The (10-10) surface of MgZr3C2 (P63/mmc) (0.5 Mg (out of MgZr) termination above Zr (out of ZrC), C (out of ZrC), Mg0.5Zr (out of MgZr) and ZrC) was studied in r2SCAN meta-GGA, where its shift of the outer Mg atoms toward the vacuum, relative to the slab midplane equals -0.87 angstrom. RhSn3 (Cmce) was studied in r2SCAN meta-GGA, where its total DOS at the Fermi energy calculated with SOC equals 0.29 per eV per atom. SnSi4C (Imm2) was studied in DFT-LDA (remark: without LO-TO splitting), where its highest-frequency Γ mode without LO–TO splitting equals 564 cm^-1. A (001) film of Ba2CuP2O8 (about 13 Å thick, with S for the outermost O) was studied in DFT (PBEsol), where its maximum atom-resolved spin moment equals 0.538 μ_B.